Task: estimate the r2SCAN+U, at the ground state's structure result for LaLu(BO3)2 [P-1].
Answer: Ce(III) 5d level depth below EC (est.) 1.10 eV

Q: What does r2SCAN+U, at the ground state's structure give for Y3AlSi5ON10 [P2] (site: Y1)?
A: The Ce(III) 5d level depth below EC (est.) is 0.61 eV.

Task: estimate the PBEsol, at the ground state's structure result for Cs3Y2I9 [R-3c].
Answer: Ce(III) 5d level depth below EC (est.) 0.81 eV